Calculations on Sn3ZnPt12 (space group P4/mmm) with DFT-r2SCAN yield a colour CIELAB (L*) of 84, a colour CIELAB (a*) of -2, a colour CIELAB (b*) of 2 and a colour CIELAB (C*) of 3.
With DFT-r2SCAN, we obtain for Zr2Ba2O5 (space group P4/mmm) a colour CIELAB (L*) of 40, a colour CIELAB (a*) of 8, a colour CIELAB (b*) of -4 and a colour CIELAB (C*) of 9.
Calculations on Zn3AgBa2Sb4 (space group P-4m2) with r2SCAN+rVV10 yield a colour CIELAB (L*) of 73, a colour CIELAB (a*) of -2, a colour CIELAB (b*) of -6 and a colour CIELAB (C*) of 6.
Calculations on ZrSrTe4 (space group Cmcm) with r2SCAN+rVV10 yield a colour CIELAB (L*) of 70, a colour CIELAB (a*) of -7, a colour CIELAB (b*) of 2 and a colour CIELAB (C*) of 7.
With DFT-r2SCAN, we obtain for Y4In2CN (space group P-3m1) a colour CIELAB (L*) of 73, a colour CIELAB (a*) of 2, a colour CIELAB (b*) of 6 and a colour CIELAB (C*) of 7.
With DFT-r2SCAN, we obtain for In3CuZr2 (space group Cm) a colour CIELAB (L*) of 73, a colour CIELAB (a*) of 2, a colour CIELAB (b*) of -1 and a colour CIELAB (C*) of 2.
With DFT-r2SCAN, we obtain for IrTiBa (space group P4/nmm) a colour CIELAB (L*) of 70, a colour CIELAB (a*) of 3, a colour CIELAB (b*) of 4 and a colour CIELAB (C*) of 4.
Calculations on D022 Al3V (space group I4/mmm) with DFT-r2SCAN yield a colour CIELAB (L*) of 80, a colour CIELAB (a*) of -3, a colour CIELAB (b*) of 0.00 and a colour CIELAB (C*) of 3.